| compound | method | remark | n-type Schottky barrier height [eV] | p-type Schottky barrier height [eV] |
|---|---|---|---|---|
| hexagonal TaSi2 (10-10)/tetragonal ZnF2 (110) stack | r2SCAN+rVV10 with HSE06 band edges | this method failed a lab check: a barrier's change between two metals on one substrate | 0.888 | 5.27 |